We ran r2SCAN meta-GGA on ordered Sr0.75Ca0.25O (Cmmm, No. 65) and found that its volume is 16.3 Å³/atom.